Calculated properties

## monoclinic potassium mercury fluoride (K3HgF6) in P2_1/c
r2SCAN meta-GGA results
net spin moment: 0.10 μB per atom

## MgAg6Bi in P-6m2, Au substituting for Ag (site 2 of 2), 1 in 18
HSE06 hybrid DFT results
DOS within ~0.4 eV of EF: 0.297 states/eV per atom

## rhombohedral bismuth sulfide (Bi2S3) in R-3c, (0001) surface plane, film thickness 12.4 Å
HSE06 hybrid DFT results
calculated minimum vertical band gap: 2.047 eV
lab value: Bi2S3 (Pnma): smallest direct gap 1.7 eV (electrodeposited film)

## tetragonal La-Pd-Zn compound LaPd2Zn4 in P4_2/mnm
r2SCAN meta-GGA results
density of states at the Fermi energy: 0.36 per eV per atom

## ZrIrBi in F-43m, holes
HSE06 + SOC results
maximum S²σ/τ at 300 K for abs(S) ≥ 100 μV/K: 6.6 ×10¹⁰ W/(m K² s)
maximum S²σ/τ at 600 K for abs(S) ≥ 100 μV/K: 27 ×10¹⁰ W/(m K² s)

## trigonal AcTl3As2O6 in P-3m1
r2SCAN shifted to the HSE06 gap + SOC results
static index of refraction (electronic only): 2.18
high-frequency dielectric constant: 4.74
n at 589 nm: 2.28
Δn (long-wavelength limit): 0.065
birefringence at 589 nm: 0.108
Vd: 14

## hexagonal In3O6B in P6_3/m
HSE06 hybrid DFT results
atomic volume: 12.8 Å³ per atom

## orthorhombic Zr-Ir-Pt compound Zr2Ir3Pt3 in Pmmm
r2SCAN meta-GGA results
absorption cross section per unit volume of a small sphere in water from 400 to 700 nm: 7.3 μm²/μm³
absorption cross section per unit volume of a small sphere in water from 700 to 1350 nm: 4.6 μm²/μm³

## Pb2CdSnSe4 in R3m
SG4 results
remark: doubtful: the gap is so narrow that the bands may be inverted
electron band mass: 0.12 m_0

## Ca10O(PO4)6 in P-6
r2SCAN meta-GGA results
powder d_eff: 0.73 pm/V
d_max for E(2ω) ∥ E(ω): 1.06 pm/V
Miller coefficient: 0.125 pm/V

## cubic PbSiO3 in Pm-3m
MS2 results
formation energy from the elements: -1.75 eV/atom
lab value: PbSiO3 (alamosite, P2/c): formation enthalpy -273.83 kcal/mol

## LaGaO3/KNbO3 on KNbO3(001)
a dielectric-dependent hybrid + SOC results
remark: this method failed a lab check: barrier for electrons
conduction band offset (KNbO3 relative to LaGaO3): -2.402 eV

## Nb4Ga2BC in P312
PET-OMAD-S (machine-learned potential) results
atomic volume: 14.5 Å³ per atom

## rhombohedral beryllium zinc sulfide (Be2Zn5S7) in R3m
r2SCAN meta-GGA results
calculated minimum vertical band gap: 3.118 eV

## CrSeBr in Pmmn, sheet, 1 layer
rVV10 results
cleaving energy: 0.32 J/m²

## monoclinic Ba6AsSe2Cl3 in C2/m
r2SCAN+rVV10 results
5p orbital population per Ba atom (occupied states): 5.9
centre of gravity of the occupied Ba 5p states with respect to the Fermi energy: -14.79 eV
4s orbital population per As atom (occupied states): 1.8
centre of gravity of the occupied As 4s states with respect to the Fermi energy: -10.12 eV
4p orbital population per As atom (occupied states): 5.0
centre of gravity of the occupied As 4p states with respect to the Fermi energy: -2.25 eV